Calculated properties

When cubic Nb1 O6 Sc1 Sr2 in Fm-3m, No. 225 is calculated with SCAN+rVV10, the cell volume V is 527.3 Å³ and the number of atoms in the cell is 40.

We ran MACE-MPA-0 (machine-learned potential) on rhombohedral ordered Mg0.4Zn0.6S0.2Se0.8 in R3m, No. 160 and found that its cell volume V (hexagonal axes, 30 atoms) is 731.0 Å³ and its volume per atom is 24.37 Å³.

We ran rigid-ion Morse (force field) on monoclinic Mg1 O2 Zn1 in C2/c, No. 15 and found that its cell volume V is 297.2 Å³ and its number of formula units Z is 8.

We ran r²SCAN+rVV10 on Ba2CaPd4Bi3 in P-4m2 and found that its cell volume V is 261.5 Å³ and its number of atoms in the cell is 10.